DFT (r2SCAN) predicts that ZrAsP (Pmma) has a magnetic moment per formula unit of 0.00 μB. r2SCAN+U gives Ag₂ZnMnO₄ (P2/c) a magnetic moment per formula unit of 0.00 μB. DFT-PBEsol gives La₄MnFe₃Si₄ (P4̄m2) (remark: another spin order may be lower) a magnetic moment per formula unit of 1.52 μB. r2SCAN+rVV10 gives Zr4AsTe5 (C2/m) a magnetic moment per formula unit of 0.00 μB. r2SCAN+rVV10 gives RbCuPuTe₂Se (P2₁/m) a magnetic moment per formula unit of 0.00 μB. DFT (r2SCAN) gives Ni₆Ge₂B (P6̄2m) a magnetic moment per formula unit of 0.00 μB. DFT-PBEsol predicts that RuCo2MnNi4 (P-4m2) (remark: another spin order may be lower) has a magnetic moment per formula unit of 7.99 μB. DFT (r2SCAN) gives ScRh₂In (P4/mmm) a magnetic moment per formula unit of 0.00 μB.